{"formula": "NiHfGe", "sg": "Pnma", "xc": "DFT-r2SCAN", "net magnetization [μB/atom]": 0.0}
{"formula": "MnMg14LiO16", "sg": "Pmmm", "xc": "r2SCAN+U", "net magnetization [μB/atom]": 0.1}
{"formula": "Ba8Bi16O47S", "sg": "Cm", "xc": "DFT-r2SCAN", "net magnetization [μB/atom]": 0.0}
{"formula": "CdBi6Te4", "sg": "R-3m", "xc": "r2SCAN+rVV10", "net magnetization [μB/atom]": 0.0}
{"formula": "Fe2AlGe", "sg": "P4/mmm", "xc": "optB86b-vdW", "net magnetization [μB/atom]": 0.0}
{"formula": "AmCsI6", "sg": "R-3m", "xc": "r2SCAN+rVV10", "net magnetization [μB/atom]": 0.0}
{"formula": "ordered Ta0.5Nb1.5CoSi2", "sg": "Pmm2", "xc": "DFT-r2SCAN", "remark": "the magnetic order is undecided", "net magnetization [μB/atom]": 0.1}
{"formula": "MnMg2Cl6", "sg": "C2/m", "case": "atomically thin sheet, 2 ML", "xc": "DFT-HSE06", "net magnetization [μB/atom]": 0.6}
{"formula": "VTlH", "sg": "Pmm2", "xc": "DFT-r2SCAN", "net magnetization [μB/atom]": 0.0}
{"formula": "Ti3RhS6", "sg": "R-3", "xc": "DFT-r2SCAN", "net magnetization [μB/atom]": 0.0}
{"formula": "Ruddlesden–Popper potassium tetrafluoronickelate", "case": "(001)-oriented surface, film 19.4 angstroms in thickness", "xc": "DFT-PBEsol", "remark": "not the ground state", "net magnetization [μB/atom]": 0.3}
{"formula": "PdCuTeO6", "sg": "C2/c", "xc": "r2SCAN+U", "net magnetization [μB/atom]": 0.0}
{"formula": "Rh6VO24P5", "sg": "Amm2", "xc": "DFT-r2SCAN", "net magnetization [μB/atom]": 0.0}
{"formula": "CsSrVI6", "sg": "C2", "xc": "r2SCAN+U+rVV10", "net magnetization [μB/atom]": 0.2}
{"formula": "Ni2Fe3Mn", "sg": "P4mm", "case": "(110)-oriented surface, film 8.0 angstroms in thickness", "xc": "DFT-r2SCAN", "net magnetization [μB/atom]": 2.4}
{"formula": "MoRu2Co", "sg": "P-6m2", "case": "(11-20) surface, 5.4 Å film", "xc": "WC", "net magnetization [μB/atom]": 0.6}